First-principles data

1. Mg7Zn2In2 (space group C2/m): r2SCAN meta-GGA distance to the convex hull 76 meV per atom, cohesive energy 1.84 eV per atom, DOS(E_F) 0.36 per eV per atom, unrenormalized Sommerfeld coefficient γ_0 9.3 mJ/(mol K²), mass density 3.78 g/cm3
2. ReBa2O5 (space group Pnma, #62): r2SCAN meta-GGA vibrational entropy at 50 K 24.8 J/(mol K), vibrational entropy at 100 K 72.0 J/(mol K), vibrational entropy at 200 K 151.2 J/(mol K), vibrational entropy at 298 K 212.0 J/(mol K), vibrational entropy at 600 K 336.0 J/(mol K), vibrational entropy at 1000 K 434.4 J/(mol K)
3. L12 PdCo3: PBEsol+DMFT γ 121.88 mJ/(mol K²)
4. Sn4Pt3PdSr2 (space group P-4m2, #115): r2SCAN meta-GGA distance to the convex hull 0.0 meV per atom, cohesive energy 4.62 eV per atom, DOS(E_F) 0.43 per eV per atom, unrenormalized Sommerfeld coefficient γ_0 10.0 mJ/(mol K²), mass density 9.61 g/cm3, ΔE_f with SOC -0.821 eV per atom
5. ZnPt2Fe (space group Pmmm, #47): r2SCAN meta-GGA distance to the convex hull 12 meV per atom, cohesive energy 4.85 eV per atom, DOS(E_F) 0.38 per eV per atom, unrenormalized Sommerfeld coefficient γ_0 3.60 mJ/(mol K²), mass density 15.07 g/cm3, ΔE_f with SOC -0.451 eV per atom
6. a-Zr0.68Si0.32: r2SCAN meta-GGA (remark: a learned potential made the glass) Fermi-level density of states 0.76 per eV per atom, unrenormalised electronic heat capacity coefficient 2.2 ×10⁻⁴ k_B/K per atom
7. amorphous Al38Nb30Mg18Hf14 oxide: r2SCAN+rVV10 (remark: a learned potential made the glass) phonon entropy S_ph (T = 300 K) 2.04 k_B per atom, zero-point energy (ZPE) 78.1 meV per atom
8. SrCu4F12 (space group Im-3): r2SCAN meta-GGA distance to the convex hull 0.0 meV per atom, cohesive energy 3.83 eV per atom, DOS(E_F) 0.08 per eV per atom, unrenormalized Sommerfeld coefficient γ_0 3.2 mJ/(mol K²), mass density 4.24 g/cm3
9. Ta2NbGe6 (space group C222): r2SCAN meta-GGA distance to the convex hull 17 meV per atom, cohesive energy 5.31 eV per atom, DOS(E_F) 0.42 per eV per atom, unrenormalized Sommerfeld coefficient γ_0 8.91 mJ/(mol K²), mass density 10.23 g/cm3, ΔE_f with SOC -0.240 eV per atom
10. ordered Zr0.5Ti0.5As (space group R3m, #160), (11-20)-oriented surface, d_slab = 7.3 Å: PBEsol+DMFT γ 4.010 mJ/(mol K²)
11. HgPd4Pm (space group F-43m, #216): r2SCAN, quasi-harmonic to first order, at constant pressure, with the electrons' part, if any C_p(300 K) from r2SCAN 150.6 J/(mol K)
12. Mn3Nb2Ti (space group P4/mmm, #123), +1.2% axial strain in the [001] direction: PBEsol+DMFT γ 20.412 mJ/(mol K²)
13. TiGeO4 (space group I-4m2, #119): r2SCAN meta-GGA Cv (T = 50 K) 7.8 J/(mol K), Cv (T = 100 K) 32.4 J/(mol K), Cv (T = 200 K) 78.6 J/(mol K), Cv (T = 298 K) 105.6 J/(mol K), Cv (T = 600 K) 135.6 J/(mol K), Cv (T = 1000 K) 144.0 J/(mol K)
14. V3Mg2O8 (space group P63mc, #186): PBEsol+DMFT γ 107.58 mJ/(mol K²)
15. IrLa6Te2 (space group P-62m, #189): r2SCAN+rVV10 distance to the convex hull 12 meV per atom, cohesive energy 5.26 eV per atom, DOS(E_F) 0.70 per eV per atom, unrenormalized Sommerfeld coefficient γ_0 14.94 mJ/(mol K²), mass density 7.77 g/cm3, ΔE_f with SOC -1.027 eV per atom
16. Zn3Ag3Mg (space group P63/m, #176): r2SCAN meta-GGA distance to the convex hull 18 meV per atom, cohesive energy 2.19 eV per atom, DOS(E_F) 0.26 per eV per atom, unrenormalized Sommerfeld coefficient γ_0 4.20 mJ/(mol K²), mass density 8.09 g/cm3
17. melt-quenched amorphous Hf0.76Ge0.24Ox: r2SCAN+rVV10 (remark: a learned potential made the glass) phonon entropy S_ph (T = 300 K) 2.41 k_B per atom, zero-point energy (ZPE) 70.2 meV per atom
18. WNbS4 (space group P-6m2): PBEsol+DMFT γ 6.882 mJ/(mol K²)
19. Mg11Cu2O13 (space group C2/m, #12): r2SCAN meta-GGA Cv (T = 50 K) 21 J/(mol K), Cv (T = 100 K) 130 J/(mol K), Cv (T = 200 K) 364 J/(mol K), Cv (T = 298 K) 486 J/(mol K), Cv (T = 600 K) 601 J/(mol K), Cv (T = 1000 K) 632 J/(mol K)
20. Sn2PbTe3 (space group P-3m1, #164): GGA-PBEsol entropy (298.15 K) 310.14 J/(mol K)
21. ordered Sr0.5Ca0.5Rh2Sn2 (space group Cmmm, #65), +1.5% axial strain in the [001] direction: PBEsol+DMFT γ 5.270 mJ/(mol K²)
22. AlFe3V2, slab model of the (101) surface, roughly 11 Å in thickness, corresponding to a {310} face of the cubic parent: PBEsol+DMFT γ 31.884 mJ/(mol K²)
23. ordered Zr0.5Ti2.5Fe2Cu (space group I4/mmm, #139): PBEsol+DMFT γ 13.116 mJ/(mol K²)
24. Sn2Bi2Te5 (space group P-3m1, #164): r2SCAN+rVV10 distance to the convex hull 27 meV per atom, cohesive energy 2.98 eV per atom, DOS(E_F) 0.04 per eV per atom, unrenormalized Sommerfeld coefficient γ_0 0.90 mJ/(mol K²), mass density 7.04 g/cm3, ΔE_f with SOC -0.223 eV per atom